{"formula": "ZnGeBr6", "sg": "R3", "case": "2D slab, 2 ML", "xc": "PBE+D3(BJ)", "cleavage energy [J m⁻²]": 0.2}
{"formula": "1T-TaS2", "case": "2D slab, 5 ML", "xc": "r2SCAN+D3(BJ)", "cleavage energy [J m⁻²]": 0.5}
{"formula": "Bi3SbTe6", "sg": "Cm", "case": "sheet, 3 layers", "xc": "r2SCAN+D3(BJ)", "cleavage energy [J m⁻²]": 0.3}
{"formula": "YCl3", "sg": "C2/m", "case": "sheet, 1 layer", "xc": "PBE+D3(BJ)", "cleavage energy [J m⁻²]": 0.2}
{"formula": "InTe", "sg": "R3m", "case": "2D slab, 2 ML", "xc": "RPBE+D3", "cleavage energy [J m⁻²]": 0.2}
{"formula": "Sn3S2Se4", "sg": "C2/m", "case": "2D slab, 2 ML", "xc": "MACE-MPA-0+D3(BJ) (machine-learned potential)", "cleavage energy [J m⁻²]": 0.4}
{"formula": "SnGeSeTe", "sg": "Pmc21", "case": "2D slab, number of layers: 1", "xc": "rev-vdW-DF2", "remark": "doubtful", "cleavage energy [J m⁻²]": 0.5}
{"formula": "ordered AlTe0.5Se0.5", "sg": "R3m", "case": "2D slab, 2 ML", "xc": "PBE+D3(BJ)", "cleavage energy [J m⁻²]": 0.3}
{"formula": "tetradymite-type Sb2SeTe2", "sg": "R-3m", "case": "sheet, 3 layers", "xc": "PET-MAD-S 1.6+D3(BJ) (machine-learned potential)", "cleavage energy [J m⁻²]": 0.4}
{"formula": "2H-VS2", "case": "2D slab, number of layers: 1", "xc": "LDA", "remark": "doubtful", "cleavage energy [J m⁻²]": 0.4}
{"formula": "MgNSe3", "sg": "R-3", "case": "2D slab, 2 ML", "xc": "PBE+D3(BJ)", "cleavage energy [J m⁻²]": 0.5}
{"formula": "γ-GaSe", "case": "2D slab, 3 ML", "xc": "PBE+D3(BJ)", "cleavage energy [J m⁻²]": 0.3}
{"formula": "CuAlI4", "sg": "C2/m", "case": "2D slab, 2 ML", "xc": "PBE+D3(BJ)", "cleavage energy [J m⁻²]": 0.3}
{"formula": "Zn2NCl", "sg": "R3m", "case": "2D slab, 2 ML", "xc": "PET-OMAD-S+D3(BJ) (machine-learned potential)", "cleavage energy [J m⁻²]": 0.5}
{"formula": "ThTe2I2", "sg": "C2/m", "case": "sheet, 1 layer", "xc": "r2SCAN+D3(BJ)", "cleavage energy [J m⁻²]": 0.2}
{"formula": "Pb3Si2C3", "sg": "P3m1", "case": "sheet, 2 layers", "xc": "LDA", "remark": "doubtful", "cleavage energy [J m⁻²]": 0.5}
{"formula": "beta-GaTe", "case": "2D slab, 4 ML", "xc": "PBE+D3(BJ)", "cleavage energy [J m⁻²]": 0.3}
{"formula": "Sb2Te3", "sg": "R-3m", "case": "2D slab, 3 ML", "xc": "PBE+D3(BJ)", "cleavage energy [J m⁻²]": 0.5}
{"formula": "MgSn3O4", "sg": "Amm2", "case": "2D slab, number of layers: 1", "xc": "PBEsol+D3", "cleavage energy [J m⁻²]": 0.6}
{"formula": "ordered In0.5Ga0.5Se", "sg": "R3m", "case": "2D slab, 3 ML", "xc": "PBE+D3(BJ)", "cleavage energy [J m⁻²]": 0.3}
{"formula": "ZrTiS2Se2", "sg": "Pm", "case": "sheet, 1 layer", "xc": "optB88-vdW", "cleavage energy [J m⁻²]": 0.4}
{"formula": "3R-WS2", "case": "2D slab, 2 ML", "xc": "vdW-DF-cx", "cleavage energy [J m⁻²]": 0.4}
{"formula": "C", "sg": "Fmmm", "case": "sheet, 3 layers", "xc": "LDA", "cleavage energy [J m⁻²]": 0.1}
{"formula": "alpha-PbO", "case": "2D slab, number of layers: 1", "xc": "rev-vdW-DF2", "cleavage energy [J m⁻²]": 0.3}